DFT results

| formula | symmetry | theory | DOS(E_F) [per eV per atom] |
|---|---|---|---|
| Ba2Pt4ZnIn3 | P-4m2 | r²SCAN | 0.49 |
| Ba1 Ga2 Mg1 Sn2 | P-3m1 | r²SCAN | 0.25 |